Simulation summary

Compound  Symmetry  Case  experiment  Method  Result
Ag5 Ca6 In1  Cmmm, no. 65  -  -  DFT (r2SCAN)  D(E<sub>F</sub>) 0.68 per eV per atom
Cu2 Mn1 S3 Se1 Sn1  Cm, no. 8  -  -  DFT (r2SCAN)  electron effective mass m* 0.21 mₑ
Mg1 Sn1 Tm1  I4/mmm, no. 139  -  -  DFT (r2SCAN)  average Bader volume per Tm atom 18.7 Å3; average Bader volume per Mg atom 9.8 Å3; average Bader volume per Sn atom 44.9 Å3
LiAcAsH  P4/nmm  -  -  DFT (r2SCAN)  E<sub>form</sub> -1.13 eV atom⁻¹
Bi1 In1 Ni2 Zr2  I-42d, no. 122  -  -  r2SCAN shifted to the HSE06 gap + spin-orbit coupling  long-wavelength refractive index 4.73; high-frequency dielectric constant 22.4; index of refraction at 589 nm 4.60; optical anisotropy Δn in the long-wavelength limit 0.004; 589 nm birefringence 0.050; lowest photon energy with direct absorption coefficient α<sub>dir</sub> ≥ 1 μm⁻¹ 0.70 eV
Ga5 Ni1 Rh6  Immm, no. 71  -  -  PBEsol+DMFT at 600 K with a fixed double counting  percentage of magnetic-ion-derived states at the poorer edge of the DMFT gap E<sub>g</sub>, reported as 0 if E<sub>g</sub> is zero or set by a wide band 0.00 %
Ge1 Hg1 Se1  P2<sub>1</sub>/m, no. 11  -  -  r2SCAN+rVV10  DOS at E<sub>F</sub> with SOC 0.10 per eV per atom
Rb3LiU3Se8  R-3m  -  -  r2SCAN+rVV10  μ_0M_s 0.15 T
Br1 Cd1 Cl1  P3m1, no. 156  -  -  r2SCAN+rVV10 shifted to the HSE06 gap  n(E ⊥ c) at 589 nm 1.99; n<sub>c</sub>(589 nm) 1.95
As2 O2 Sr2 Zn3  I4/mmm, no. 139  -  -  DFT (r2SCAN)  E above hull 0.0 meV atom⁻¹; cohesive energy E<sub>c</sub> 3.65 eV atom⁻¹; mass density 5.81 g/cc
O2 Rb2 Se2 U1  C2/m, no. 12  -  -  r2SCAN+rVV10  mean Bader charge on rubidium atoms 0.84 e; mean Bader charge on uranium atoms 2.57 e; mean Bader charge on oxygen atoms -1.03 e; mean Bader charge on selenium atoms -1.09 e
F6 Hg3 Mn1 S2  P-3m1, no. 164  -  -  r2SCAN+U+rVV10  E<sub>form</sub> -1.61 eV atom⁻¹
Ag1 Co1 Cr1 F6  P-31c, no. 163  -  -  r2SCAN+U  electron effective mass m* 7.10 mₑ
1T-hafnium ditelluride  P-3m1, no. 164  -  -  DFT-LDA  lowest zone-center optical phonon frequency (negative if imaginary) 106.0 cm⁻¹
zinc-blende MgSe  F-43m  +2.4% biaxial strain in the (111) plane  unstrained MgSe (zinc blende, F-43m): band gap 4.05 eV (300 K)  GLLB-SC  computed band gap E<sub>g</sub> 4.62 eV
Cl6 K2 Li1 Mn1  P-3m1, no. 164  -  -  r2SCAN+U+rVV10  CIE L* 27; color coordinate a* -6; b* -8; metric chroma C*<sub>ab</sub> 10